{"formula": "C28H16N4O2S2", "sg": "P-1, no. 2", "xc": "r²SCAN+rVV10", "electron occupation of the 2p subshell per nitrogen atom": 3.5, "band center ε_2p − E_VBM of occupied N states [eV]": -4.14, "electron occupation of the 3p subshell per sulfur atom": 3.7, "band center ε_3p − E_VBM of occupied S states [eV]": -4.01}
{"formula": "LuAG (Lu3Al5O12)", "case": "Al_i center", "xc": "HSE06 hybrid DFT", "remark": "further charges may be stable", "triple donor level (3+/2+) above E_v [eV]": 5.04, "triple donor level (3+/2+) below E_c [eV]": 1.60, "double donor level (2+/+) above E_v [eV]": 5.22, "double donor level (2+/+) below E_c [eV]": 1.42}
{"formula": "Ag6BiO8", "sg": "Fm-3m, no. 225", "xc": "r²SCAN+rVV10", "cell volume per atom [Å³ per atom]": 16.7}
{"formula": "CeB4", "sg": "P4/mbm, no. 127", "xc": "r2SCAN meta-GGA", "formation energy from the elements [eV per atom]": -0.67}